Simulation summary

orthorhombic LiN2P (Pca2_1, orthorhombic) was studied in r2SCAN, where its total spin moment equals 0.00 μB/formula unit.

Within r2SCAN, orthorhombic lithium titanium oxyphosphate (Pnnm, orthorhombic) is found to have a total spin moment of 0.00 μB/formula unit.